GGA-PBEsol run on Ag2InGaTe4 [I-4] finished: unit-cell volume = 502.3 Å³, number of formula units Z = 2
GGA-PBE run on VAl5 [R-3c] finished: unit-cell volume (hexagonal axes) = 553.4 Å³, number of formula units Z = 6
GFN1-xTB (tight binding) run on GeSi5C6 [Pmm2] finished: unit-cell volume = 137.1 Å³, number of atoms in the cell = 12
PET-OMAD-S (machine-learned potential) run on Ba2Sr2Ca4Si3Ge [I4mm] finished: unit-cell volume = 756.7 Å³, number of formula units Z = 2, volume per atom = 31.53 Å³
r2SCAN+rVV10 run on NbTe4 [P4/mcc] finished: unit-cell volume (Z = 2) = 294.4 Å³
r2SCAN+rVV10 run on Ca2SbAs2 [P4/mbm] finished: unit-cell volume = 245.5 Å³, number of atoms in the cell = 10, volume per atom = 24.55 Å³
SOGGA run on GaMo3C2 [P63/mmc] finished: unit-cell volume (12 atoms) = 144.8 Å³
PET-OMat-S (machine-learned potential) run on MgPb2SeTe2 [P-3m1] finished: unit-cell volume (Z = 1) = 183.8 Å³
HSEsol run on In2Au3AgY6 [I4mm] finished: unit-cell volume = 569.7 Å³, number of formula units Z = 2
SevenNet-l3i5 (machine-learned potential) run on SrO4 [C2/c] finished: unit-cell volume (20 atoms) = 256.6 Å³
RPBE run on Ti2SrBaO6 [Amm2] finished: unit-cell volume = 265.2 Å³, number of atoms in the cell = 20
PET-OMATPES (a learned potential that was trained on r2SCAN), at its own relaxed structure and not DFT's run on bixbyite In2O3 [Ia-3] finished: unit-cell volume = 1054 Å³, number of formula units Z = 16